Computed values

* ZrP2O7 [Pnnm], S on O's site, site 8h at 0.2 0.93 0.27: r2SCAN with HSE06 band edges (remark: further charges may be stable; The perfect crystal gains by a distortion that a defect or a carrier set off in another calculation, so it is probably unstable at 0 K, and these numbers are for the undistorted form) PL FWHM (300 K, electron capture, initial charge +1) 0.74 eV
* orthorhombic perovskite ScAlO$_3$, Mg on the Sc site (Mg$_{Sc}$): r2SCAN with HSE06 band edges (remark: further charges may be stable) PL FWHM (300 K, electron capture, initial charge 0) 0.77 eV
* Sc$_2$W$_3$O$_{12}$ [Pbcn, No. 60], Sc on the W site (Sc$_{W}$), Wyckoff position 8d at (0.14, 0.4, 0.38): r2SCAN with HSE06 band edges (remark: further charges may be stable) FWHM at 300 K of the luminescence from hole capture by a centre of charge -1 0.70 eV
* Sc$_3$Ga$_5$O$_{12}$ [Ia$\bar{3}$d, No. 230], Mn on the Sc site (Mn$_{Sc}$): r2SCAN with HSE06 band edges (remark: further charges may be stable) PL FWHM (300 K, electron capture, initial charge 0) 0.75 eV
* Hf$_2$ON$_2$ [P1, No. 1], C on the O site (C$_{O}$), 1a (0.22, 0.74, 0.21): r2SCAN with HSE06 band edges (remark: further charges may be stable) PL FWHM (300 K, electron capture, initial charge -1) 0.49 eV
* orthorhombic CaH$_2$, In on the Ca site (In$_{Ca}$): r2SCAN with HSE06 band edges (remark: further charges may be stable) FWHM at 300 K of the luminescence from hole capture by a centre of charge -1 0.69 eV
* Si$_2$ON$_2$ [Cmc2$_1$, No. 36], Co on the Si site (Co$_{Si}$): HSE FWHM at 300 K of the luminescence from hole capture by a centre of charge -2 0.70 eV
* Ti$_3$W(PO$_4$)$_6$ [R3, No. 146], O vacancy (V$_{O}$), 9b position, fractional coordinates 0.02, 0.82, 0.05: r2SCAN with HSE06 band edges (remark: further charges may be stable) FWHM at 300 K of the luminescence from hole capture by a centre of charge +1 0.73 eV
* MgGeAs2 [I-42d], Ge on Mg's site: DD-RSH-CAM FWHM at 300 K of the luminescence from hole capture by a centre of charge +1 0.28 eV
* anticotunnite Li$_2$O, Zn on the Li site (Zn$_{Li}$), 4c position, (x, y, z) = (0.14, 0.25, 0.58): r2SCAN with HSE06 band edges FWHM at 300 K of the luminescence from hole capture by a centre of charge -1 0.81 eV
* AgAuO$_2$ [P2$_1$/c, No. 14], Ni on the Ag site (Ni$_{Ag}$): r2SCAN with HSE06 band edges FWHM at 300 K of the luminescence from hole capture by a centre of charge 0 0.22 eV
* antifluorite Na2Se [Fm-3m], V on Na's site: r2SCAN+rVV10 with HSE06 band edges PL FWHM (300 K, electron capture, initial charge +2) 0.46 eV
* Y4Zr3O12 [P-1], interstitial Zr: r2SCAN with HSE06 band edges FWHM at 300 K of the luminescence from hole capture by a centre of charge +3 0.63 eV
* AgP$_{15}$ [P$\bar{1}$, No. 2], O on the P site (O$_{P}$), Wyck. 2i, x/a = 0.37, y/b = 0.55, z/c = 0.63: r2SCAN+rVV10 with HSE06 band edges FWHM at 300 K of the luminescence from hole capture by a centre of charge -1 0.25 eV
* Sn(PF$_6$)F [P1, No. 1], Cl on the F site (Cl$_{F}$), 1a (0.54, 0.92, 0.87): r2SCAN+rVV10 with HSE06 band edges PL FWHM (300 K, electron capture, initial charge +1) 0.79 eV
* 1T-ZrS$_2$ [P$\bar{3}$m1, No. 164], Nb on the Zr site (Nb$_{Zr}$): r2SCAN+rVV10 with HSE06 band edges FWHM at 300 K of the luminescence from hole capture by a centre of charge 0 0.32 eV
* delafossite CuGaO$_2$, O vacancy (V$_{O}$): r2SCAN with HSE06 band edges (remark: further charges may be stable) PL FWHM (300 K, electron capture, initial charge +1) 0.43 eV
* CdGaON [Pca2$_1$, No. 29], Ga vacancy (V$_{Ga}$): r2SCAN with HSE06 band edges FWHM at 300 K of the luminescence from hole capture by a centre of charge +1 0.42 eV
* WS$_2$ [P$\bar{6}$m2, No. 187], Cl on the S site (Cl$_{S}$), 2h (1/3, 2/3, z) site with z = 0.08: r2SCAN+rVV10 with HSE06 band edges FWHM at 300 K of the luminescence from hole capture by a centre of charge 0 0.32 eV
* Ba$_6$SnNb$_4$O$_{18}$ [R$\bar{3}$m, No. 166], W on the Nb site (W$_{Nb}$), 6c position, (x, y, z) = (0, 0, 0.45): r2SCAN with HSE06 band edges (remark: further charges may be stable) FWHM at 300 K of the luminescence from hole capture by a centre of charge 0 0.62 eV
* SrLa$_2$O$_4$ [Fd$\bar{3}$m, No. 227], Sr on the La site (Sr$_{La}$): r2SCAN with HSE06 band edges (remark: further charges may be stable) PL FWHM (300 K, electron capture, initial charge 0) 0.54 eV
* BaSi(PO$_4$)$_2$ [C2/m, No. 12], O vacancy (V$_{O}$), Wyck. 4i, x/a = 0.32, y/b = 0, z/c = 0.88: r2SCAN with HSE06 band edges (remark: further charges may be stable) PL FWHM (300 K, electron capture, initial charge +2) 1.01 eV
* Al$_2$S$_3$ [I4$_1$/amd, No. 141], Be on the Al site (Be$_{Al}$), on the 8e position, fractional coordinates 0, 0.25, 0.2: r2SCAN with HSE06 band edges (remark: further charges may be stable) PL FWHM (300 K, electron capture, initial charge 0) 0.55 eV